* beta-Si3N4 [P63/m], C on Si's site: PBE0 (remark: C_Si(-4) can rearrange into a lower defect; some electrons of C_Si(-4) may be the host's own; C_Si(-4) may not be converged) metastable (4-/3-) charge transition level above the VBM 5.77 eV
* G-Pr2Si2O7: r²SCAN (remark: 4f moments left out) magnetic moment per atom 0.0 μB/atom
* orthorhombic Ba3SnTeS4 [Cmcm], fluorine replacing tellurium, at the allowed chemical potentials that minimize its formation energy: r²SCAN+rVV10 with HSE06 band edges E_form at the VBM (q = +1) 0.17 eV, E_form at the VBM (q = -1) 2.98 eV
* tetragonal Y2LuInO [P4/mmm]: SevenNet-l3i5 (machine-learned potential) wavenumber of the lowest-lying optical phonon at the Brillouin zone centre (negative if imaginary) 58.45 cm^-1
* krausite (KFe(SO4)2·H2O): r²SCAN+U number of 3p electrons per potassium atom in filled states 6.0, occupied K 3p band center relative to the valence band maximum -10.70 eV, number of 3d electrons per iron atom in filled states 5.6, occupied Fe 3d band center relative to the valence band maximum -5.95 eV, number of 1s electrons per hydrogen atom in filled states 0.3, occupied H 1s band center relative to the valence band maximum -7.29 eV
* Ba4PdSn [C2/c]: r²SCAN dNN(Ba–Pd) 3.21 Å, dNN(Ba–Sn) 3.55 Å
* α-cristobalite-type SiO2 (001)–Ni (111) interface: r²SCAN+rVV10 interlayer distance at the interface 1.45 Å
* triclinic K2Mo2O7 [P-1]: HSE06 calculated band gap Eg 4.9 eV
* rhombohedral Sc3Rh4Sn [R-3m]: r²SCAN number of 5p electrons per tin atom in filled states 2.9, centre of gravity of the occupied Sn 5p states with respect to the Fermi energy -4.09 eV
* C18H14N2O2S2 [P21/c]: optB88-vdW (remark: doubtful: it includes the strain energy of another functional's geometry) ΔEf -0.1 eV atom⁻¹
* monoclinic ScZrAl19B42 [Pm]: r²SCAN volume per atom 9 Å³ per atom
* P-3m1 Mg3Sb2(10-11) on P-3m1 CaMg2Bi2(0001): r²SCAN+rVV10 work per unit area to separate the interface into two free surfaces 0.95 J m⁻², shortest nearest-neighbour distance across the interface 2.85 Å, potential step due to the interface dipole 0.15 eV
* tetragonal NbN [I41md]: r²SCAN shifted to the HSE06 gap RI (long-wavelength limit) 4.43, electronic contribution to the dielectric constant 19.6, RI at 589 nm 5.87, static electronic birefringence 0.216, 589 nm birefringence 0.319, direct absorption edge (α = 1 μm⁻¹) 1.20 eV
* tetragonal Li2MgZnBi2 [P-4m2]: PET-OMat-S (machine-learned potential) Voigt–Reuss–Hill shear modulus 20.18 GPa, aggregate Young's modulus Y (VRH) 49.87 GPa, elastic constant C11 59.91 GPa, elastic constant C12 14.03 GPa, elastic constant C13 20.35 GPa, elastic constant C33 53.99 GPa
* monoclinic Sr2ZnSbP [P21/m], hole carriers: r²SCAN+SOC (remark: The undoped crystal's own electrons and holes change the coefficient by 10 μV/K or more up to 10¹⁸ per cm³ at 900 K, and the second set's often at heavier doping and lower temperature too. Those values hang on the gap, and on giving electrons and holes the same relaxation time. r2SCAN usually makes a gap too narrow. HSE06 gives these bands a gap of 0.97 eV) peak τ-scaled power factor σS²/τ at 300 K 3.4 ×10¹⁰ W/(m K² s), peak τ-scaled power factor σS²/τ at 600 K 9.3 ×10¹⁰ W/(m K² s)
* La6Sn2Ge [Amm2]: r²SCAN principal EFG component Vzz at the Sn site 3.60 ×10²¹ V/m², EFG asymmetry parameter η at the Sn site 0.94, principal EFG component Vzz at the Ge site 5.99 ×10²¹ V/m², EFG asymmetry parameter η at the Ge site 0.18, absolute value of the nuclear quadrupole coupling constant of germanium 28.4 MHz, highest ν_NQR(Ge) 4.72 MHz